Computed values

According to r²SCAN, hexagonal potassium enneahydridorhenate in P-62m, no. 189 has a dimensionless Fröhlich coupling strength for electrons of 10.9 and a mean longitudinal optical phonon energy of 25 meV.
At the r2SCAN+rVV10 level, tetragonal CuIn5Se8 in P-42m, no. 111 shows a DOS effective mass md* of the conduction band of 0.12 m₀, an effective density of states in the conduction band at room temperature of 1e+18 per cm³, a gap to the next-higher conduction band of 1.13 eV, an effective mass (holes) of 1.6 m₀, a hole density-of-states effective mass of 6.8 m₀ and a NV (300 K) of 4.5e+20 per cm³.